r2SCAN+D3(BJ) gives trigonal platinum dioxide (P-3m1) (lattice parameters set to NiO2 values) a min. optical phonon freq. at Γ (imag. as negative) of 599.2 1/cm. HISS predicts that Pd2AuZn3 (P4/mmm) has a min. optical phonon freq. at Γ (imag. as negative) of 62.13 1/cm. PBEsol gives orthorhombic HgCd3Se2Te2 (Cmm2) a min. optical phonon freq. at Γ (imag. as negative) of 21.14 1/cm, a directionally averaged lattice thermal conductivity κL at 300 K of 1.607 W/m-K and a Tr(κL)/3 at 300 K with zero isotopic mass variance of 1.616 W/m-K. rVV10 predicts that Bi4Se2S (R-3m) (at 1.5 GPa) has a min. optical phonon freq. at Γ (imag. as negative) of 29.18 1/cm. PBEsol gives cubic CuGaC4N4 (P-43m) a min. optical phonon freq. at Γ (imag. as negative) of 71.20 1/cm, a direction-averaged optical dielectric constant of 2.903, an isotropically averaged refractive index n(λ → ∞) of 1.704 and a ne − no of 0.000. PBEsol predicts that Sn3Ge2C (I-4m2) (+2% uniaxial strain along [001], other dimensions held) has a min. optical phonon freq. at Γ (imag. as negative) of 45.99 1/cm. PET-MAD-S 1.6 (machine-learned potential) predicts that trigonal LiIrS2 (P-3m1) has a min. optical phonon freq. at Γ (imag. as negative) of 203.4 1/cm. HSE06 gives ScAgNiSn (F-43m) a min. optical phonon freq. at Γ (imag. as negative) of 86.80 1/cm. PET-OMat-S (machine-learned potential) gives monoclinic Ga4Al2N4SbP (Cm) ((100)-plane biaxial strain: +3%, cell clamped out of plane) a min. optical phonon freq. at Γ (imag. as negative) of 55.21 1/cm. PBEsol gives monoclinic Au2AgCoIn2 (C2) (remark: not the ground state) a min. optical phonon freq. at Γ (imag. as negative) of 28.05 1/cm. PBEsol predicts that tetragonal Ca2La4Sn2ON (I4/mmm) has a min. optical phonon freq. at Γ (imag. as negative) of 57.38 1/cm. vdW-DF2 predicts that trigonal BaPb2Te3 (P-3m1) has a min. optical phonon freq. at Γ (imag. as negative) of 24.08 1/cm. LDA predicts that trigonal Hf2SSe2Te (P3m1) has a min. optical phonon freq. at Γ (imag. as negative) of 21.63 1/cm. MACE-MPA-0 (machine-learned potential) gives AuCdAlTe3 (Cm) a min. optical phonon freq. at Γ (imag. as negative) of 24.47 1/cm. SevenNet-0 (machine-learned potential) gives Li2NbBiO6 (R-3) a min. optical phonon freq. at Γ (imag. as negative) of 79.60 1/cm. HSE06 gives tetragonal Mg2La3Ag (P4/mmm) a min. optical phonon freq. at Γ (imag. as negative) of 55.79 1/cm. PBEsol predicts that tetragonal MgNb2Ni3 (P4/mmm) has a min. optical phonon freq. at Γ (imag. as negative) of 96.78 1/cm. r2SCAN+D3(BJ)-ATM predicts that MgLa2TiO6 (C2/m) has a min. optical phonon freq. at Γ (imag. as negative) of 83.88 1/cm, a direction-averaged optical dielectric constant of 4.855 and an isotropically averaged refractive index n(λ → ∞) of 2.203. PBEsol predicts that delta-AuSn has a min. optical phonon freq. at Γ (imag. as negative) of 53.33 1/cm. MACE-MPA-0+D3(BJ) (machine-learned potential) predicts that BaS2 (Immm) (+3.6% biaxial strain in the (010) plane) has a min. optical phonon freq. at Γ (imag. as negative) of 50.15 1/cm. r2SCAN+D3(BJ) gives O1-NiO2 (P-3m1) (+2.4% shear strain between [1-100] and [0001]) a min. optical phonon freq. at Γ (imag. as negative) of 531.9 1/cm. PBEsol predicts that cubic LiHfPtAl (F-43m) has a min. optical phonon freq. at Γ (imag. as negative) of 155.2 1/cm, a direction-averaged optical dielectric constant of 16.40, a directionally averaged lattice thermal conductivity κL at 300 K of 18.11 W/m-K, a Tr(κL)/3 at 300 K with zero isotopic mass variance of 18.46 W/m-K, an isotropically averaged refractive index n(λ → ∞) of 4.050 and a ne − no of 0.000. PET-OMat-S (machine-learned potential) gives tetragonal calcium tungstate a min. optical phonon freq. at Γ (imag. as negative) of 68.63 1/cm. PET-OMAD-S (machine-learned potential) gives orthorhombic Si2Se3S (Fmm2) a min. optical phonon freq. at Γ (imag. as negative) of -168.7 1/cm. PBEsol gives hexagonal Ca4Nb2O9 (P63/m) a min. optical phonon freq. at Γ (imag. as negative) of -78.77 1/cm, a direction-averaged optical dielectric constant of 3.931, an isotropically averaged refractive index n(λ → ∞) of 1.983 and a ne − no of -0.145. BEEF-vdW predicts that SnCdHgZnS4 (Pm) has a min. optical phonon freq. at Γ (imag. as negative) of 24.79 1/cm. PET-OMat-S (machine-learned potential) predicts that chalcopyrite CuAlSe2 (I-42d) (+1.5% uniaxial strain along [110]) has a min. optical phonon freq. at Γ (imag. as negative) of 54.55 1/cm. r2SCAN gives orthorhombic Ga3AlPAs3 (Pmm2) (+0.75% uniaxial strain parallel to [010]) a min. optical phonon freq. at Γ (imag. as negative) of 73.26 1/cm, a direction-averaged optical dielectric constant of 10.16 and an isotropically averaged refractive index n(λ → ∞) of 3.188. r2SCAN gives orthorhombic La2CuAsS5 (Ima2) a min. optical phonon freq. at Γ (imag. as negative) of 15.94 1/cm. PBEsol predicts that MnAlSn (Pnma) (-1.6% biaxial strain in the (001) plane) has a min. optical phonon freq. at Γ (imag. as negative) of 96.15 1/cm. PET-OMAD-S (machine-learned potential) predicts that cubic Ag3VTe4 (P-43m) has a min. optical phonon freq. at Γ (imag. as negative) of 33.76 1/cm. r2SCAN gives NaAl2S3I (Cm) a min. optical phonon freq. at Γ (imag. as negative) of 38.97 1/cm, a direction-averaged optical dielectric constant of 3.700 and an isotropically averaged refractive index n(λ → ∞) of 1.924.